Calculated properties

Tc5Si3 in I4/mcm | PBEsol | density: 9.05 g/cm³ | energy above competing phases: 50 meV/atom | states at Fermi level: 0.87 per eV per atom; vs observed: Tc5Si3 (phase not stated): density = 8.968 g/cm³ (X-ray)
HfZrSiOxNy glass (Hf:Zr:Si = 57:27:16, O:N = 82:18) | r²SCAN+rVV10 (remark: a learned potential made the glass) | density: 7.537 g/cm³ | Young's modulus: 139.553 GPa | mean coordination of the cations: 5.936 | mean bond length: 2.079 Å | formation energy: -3.188 eV/atom
Ce2Ni3ZnSi4 in P-4m2 | r²SCAN | density: 6.69 g/cm³ | energy above competing phases: -2 meV/atom | cohesive energy: 4.97 eV/atom | states at Fermi level: 0.68 per eV per atom
NaGaSe2 in I4/mcm | r²SCAN+rVV10 | density: 4.60 g/cm³ | energy above competing phases: 10 meV/atom | cohesive energy: 3.39 eV/atom
Si0.37Te0.63 glass | r²SCAN+rVV10 (remark: a learned potential made the glass) | density: 4.31 g/cm³